Calculated properties

Crystal & Functional & Pugh ratio (K/G) & Longitudinal sound velocity v_L [km s⁻¹] & Shear wave velocity [km s⁻¹] & Average sound velocity [km s⁻¹] & T_D [K] & Minimum phonon thermal conductivity [W/m·K] \\
\hline
stillwellite-type BaBPO₅ & r2SCAN meta-GGA & 1.91 & 6.01 & 3.34 & 3.72 & 473 & 1.3 \\